First-principles data

| formula | space group | system | theory | remark | result |
|---|---|---|---|---|---|
| Co2ZnSi | Fm-3m | - | DFT (r2SCAN) | - | shear modulus 101 GPa; Young's modulus 262 GPa; Poisson ratio 0.30; density 8.11 g/cm³; hydrostatic bulk modulus 214 GPa; universal anisotropy index 0.40 |
| diamond cubic Si | Fd-3m | Au on Si's site next to Bi on Si's site | hybrid DFT (HSE06) | another spin is within 0.1 eV | net spin moment (charge +1) 3 μB; net spin moment (charge 0) 0 μB |
| NbWRu6Si4 | I4/mmm, no. 139 | - | DFT-PBEsol | - | density of states within about 0.4 eV of the Fermi level 0.503 states/eV per atom; shear modulus (Hill average) 123.4 GPa; Young's modulus (Hill average) 323.4 GPa; highest zone-centre vibration of the computed cell 418.2 cm⁻¹; energy of mixing from WRu3Si2 and NbRu3Si2 in the P4/mmm structure -1.525 meV/atom; Poisson's ratio (Hill average) 0.310 |
| SbAsSe3 | Pnma, no. 62 | N replacing Se (N_Se), Wyckoff 4c, x = 0.3, y = 0.25, z = 0.71, in the chemical potential limit that most favors the defect | r2SCAN+rVV10 with HSE06 band edges | - | formation energy with Fermi level in mid gap 2.47 eV |
| ZnAu2F8 | P21/c, no. 14 | H at an interstitial site (H_i) | r2SCAN with HSE06 band edges | - | emission width at 300 K (hole capture at charge 0) 0.59 eV |
| Ta5S8 | C2/m, no. 12 | - | r2SCAN+rVV10 | - | volume 18.0 Å³ per atom |
| Y6SnSb5 | C2/m | - | r2SCAN+rVV10 | - | permittivity at 633 nm (ε1) 5.1; permittivity at 633 nm (ε2) 8.9 |
| CaInAs | P4/nmm, no. 129 | - | r2SCAN+rVV10 | - | mean Bader basin volume (Ca) 14.5 Å³; mean Bader basin volume (In) 29.4 Å³; mean Bader basin volume (As) 36.5 Å³ |
| LaAuZn | P-6m2, no. 187 | - | DFT (r2SCAN) | - | mean Bader basin volume (La) 22.5 Å³; mean Bader basin volume (Au) 28.3 Å³; mean Bader basin volume (Zn) 19.3 Å³ |
| Co7Al | Fm-3m, no. 225 | +0.75% uniaxial strain parallel to [001] | DFT-PBEsol | - | lowest optical phonon at the zone centre (negative if imaginary) 94.56 cm⁻¹ |
| AgMgF6 | P-1, no. 2 | at T = 300 K | DFT (r2SCAN) | - | frequency below which heat is carried in 100 nm grains (50%) 72 cm-1; frequency below which heat is carried in 100 nm grains (90%) 220 cm-1 |
| La5SnSb4 | I4/m, no. 87 | 119Sn Mössbauer spectroscopy | r2SCAN+rVV10 | - | isomer shift against CaSnO3 or SnO2 (Sn) 2.11 mm/s; quadrupole splitting (Sn) -0.40 mm/s; field gradient Vzz (Sn) 4.81 ×10²¹ V/m²; field gradient's asymmetry (Sn) 0.00 |
| distrontium germanide | Fm-3m, no. 225 | at T = 300 K | DFT (r2SCAN) | - | median free path (heat carriers) 24 nm; median speed (heat carriers) 2.5 km/s; median lifetime (heat carriers) 9.4 ps |
| Hg(AsF6)F | P21/c, no. 14 | - | r2SCAN+rVV10 | - | energy above hull 0.0 meV/atom; cohesive energy 3.22 eV/atom; density 5.39 g/cm³; formation energy with spin-orbit coupling -2.099 eV/atom |
| YScAuIn | F-43m, no. 216 | - | DFT (r2SCAN) | - | unscreened plasma energy of free electrons 3.90 eV; lowest plasmon 12.07 eV; sunlight absorbed by an opaque piece 49 %; daylight through a 10 nm film 33 %; mean interband ε2 from 800 to 2500 nm 19 |
| Ti2Co3Ge | P63/mmc, no. 194 | - | DFT (r2SCAN) | - | mean Bader charge (Ti) 1.38 e; mean Bader charge (Co) -0.74 e; mean Bader charge (Ge) -0.54 e |